Calculated properties

Al2O9Sr3Ta (P-3m1); DFT-r2SCAN; field gradient Vzz (Al): -0.02 ×10²¹ V/m²; field gradient Vzz (Ta): -2.64 ×10²¹ V/m²; field gradient's asymmetry (Ta): 0.00; quadrupole coupling size (Ta): 202 MHz; highest NQR line (Ta): 43.4 MHz
CsMn4O8 (C2/m); r2SCAN+U; elastic constant (C46): -0.7 GPa